First-principles data

According to r2SCAN with spin–orbit coupling, NbMnB4 in P6/mmm has an orbital moment of Nb for c-axis magnetisation of -0.003 Bohr magnetons and a μ_orb of Nb (spins ∥ a) of 0.000 Bohr magnetons.
At the r²SCAN level, olivine-type NaHoGeO4 shows a vibrational free energy at 50 K of 64 meV per atom, a vibrational free energy at 100 K of 62 meV per atom, a vibrational free energy at 200 K of 52 meV per atom, a vibrational free energy at 298 K of 34 meV per atom, a vibrational free energy at 600 K of -58 meV per atom and a vibrational free energy at 1000 K of -235 meV per atom.
At the PET-MAD-S 1.6 (machine-learned potential) level, rhombohedral Sc4LiCu2Zn in R-3m shows a wavenumber of the lowest-lying optical phonon at the Brillouin zone centre (negative if imaginary) of 86.15 cm-1.
At the r2SCAN with spin–orbit coupling level, holes in AlSiP3 in Pnma (remark: The undoped crystal's own electrons and holes change the coefficient by 10 μV/K or more up to 10¹⁸ per cm³ at 600 K and up to 10¹⁹ at 900 K, and the second set's often at heavier doping and lower temperature too. Those values hang on the gap, and on giving electrons and holes the same relaxation time. r2SCAN usually makes a gap too narrow. HSE06 gives these bands a gap of 0.87 eV) shows a peak thermoelectric power factor per relaxation time at 300 K of 11 ×10¹⁰ W/(m K² s), a peak thermoelectric power factor per relaxation time at 600 K of 23 ×10¹⁰ W/(m K² s) and a peak thermoelectric power factor per relaxation time at 900 K of 33 ×10¹⁰ W/(m K² s).
At the r²SCAN level, Mn2FeIn in F-43m (on the lattice of Mn2FeAl) shows a calculated energy gap of 0.00 eV.
At the r2SCAN+rVV10 level, monoclinic Pb2CdO2Cl2 in C2/m shows a calculated smallest direct gap of 2.89 eV and a calculated band gap including spin-orbit coupling of 2.58 eV.
According to r²SCAN, monoclinic Pt3Ga5Si in C2/c has a modulus of rigidity of 22.7 GPa, a modulus of elasticity of 64.5 GPa, a Poisson ratio of 0.42, a calculated density of 10.4 g/cc, a modulus of hydrostatic compression of 140 GPa and a universal anisotropy factor AU of 0.54.
According to PET-OMAD-S (machine-learned potential), tetragonal Pb4SbAsBr2 in I-4m2 has a mean atomic volume of 31.3 Å^3/atom.
At the r²SCAN level, tetragonal CuAg4In in P4/mmm shows an ε2^inter(3 eV) of 5.1 and an ε2^inter(5 eV) of 3.8.
According to WC, a (110) film of MgPd2Cu (about 11 Å thick, with Al for the outermost Cu) has a calculated energy gap of 0.00 eV.
At the r2SCAN+rVV10 with HSE06 band edges level, a Mg(Pr) center in tetragonal PrOBr in P4/nmm (in the growth limit that most favours this defect) shows a defect formation energy with EF halfway between the VBM and CBM of 0.96 eV.
According to r2SCAN with spin–orbit coupling, mobile holes (h⁺) in monoclinic BaPd(SO4)2 in C2/m (remark: The undoped crystal's own electrons and holes change the coefficient by 10 μV/K or more up to 10¹⁸ per cm³ at 900 K, and the second set's often at heavier doping and lower temperature too. Those values hang on the gap, and on giving electrons and holes the same relaxation time. r2SCAN usually makes a gap too narrow. HSE06 gives these bands a gap of 3.32 eV; The holes are so heavy that they may hop rather than move in bands, which the calculation assumes) has a peak thermoelectric power factor per relaxation time at 300 K of 11 ×10¹⁰ W/(m K² s), a peak thermoelectric power factor per relaxation time at 600 K of 12 ×10¹⁰ W/(m K² s) and a peak thermoelectric power factor per relaxation time at 900 K of 11 ×10¹⁰ W/(m K² s).
At the r2SCAN+rVV10 level, a LuMg (111)/ZrCl2 (0001) junction (remark: this method failed a lab check: work of separation) shows a work of separation of 0.47 J/m^2.
According to r²SCAN, tetragonal YZr4N4 in I4/m has a superconducting energy gap of 0.61 meV, a relative spread of SC gap values of 96 %, a London penetration depth λL of 60 nm, a superconducting coherence length of 120 nm, a γ (with electron-phonon mass enhancement) of 11 mJ/(K² mol of formula units) and a N_↑(EF) + N_↓(EF) of 0.32 per eV per atom.
According to HSE06 with spin–orbit coupling, electrons in BaCu2SnSeS3 in P1 has a Seebeck coefficient α for a doping density of 1e+18/cm³ at 900 K of -516 uV/K, a Seebeck coefficient α for a doping density of 1e+19/cm³ at 900 K of -322 uV/K, a Seebeck coefficient α for a doping density of 1e+20/cm³ at 900 K of -156 uV/K and a Seebeck coefficient α for a doping density of 1e+21/cm³ at 900 K of -64 uV/K.
According to r²SCAN, orthorhombic PtAuGa in Imm2 has an average partial charge on platinum by Bader partitioning of -0.62 e, an average partial charge on gold by Bader partitioning of -0.24 e and an average partial charge on gallium by Bader partitioning of 0.86 e.